Computed values

Within PBEsol, Ni4NbTi in No. 216 is found to have a unit cell volume of 295.0 Å³ and a number of atoms in the cell of 24.
Within PBE, WV in No. 65 is found to have a unit cell volume of 59.38 Å³, a number of atoms in the cell of 4 and a volume per atom of 14.84 Å³.
Within HSE06, GaSc2N3 in No. 12 is found to have a unit cell volume (24 atoms) of 256.6 Å³.
CsCl-type HgCa in No. 221 was studied in r²SCAN, where its unit cell volume (2 atoms) equals 53.27 Å³.
AlYO3 in No. 155 was studied in PBEsol, where its unit cell volume (hexagonal axes) equals 339.8 Å³ and its number of atoms in the cell equals 30.
Within r2SCAN+rVV10, Ac2C2I in C2/c is found to have a unit cell volume of 520.4 Å³ and a number of atoms in the cell of 20.
Within PBE, Hg3AsS4Br in No. 186 is found to have a unit cell volume of 509.6 Å³ and a number of atoms in the cell of 18.
InSc5N6 in No. 12 was studied in PBEsol, where its unit cell volume (24 atoms) equals 274.2 Å³.
Within r²SCAN, MgSiO3 in No. 194 is found to have a unit cell volume of 92.80 Å³ and a number of formula units Z of 2.
Within HSE06, Nb2Tl4S11 in No. 2 is found to have a unit cell volume (34 atoms) of 951.7 Å³ and a volume per atom of 27.99 Å³.
Within r²SCAN, NiCu3 in Pmmm is found to have a unit cell volume of 44.64 Å³, a number of formula units Z of 1 and a volume per atom of 11.16 Å³.
Within LDA, LaAg in No. 221 is found to have a unit cell volume (Z = 1) of 51.04 Å³.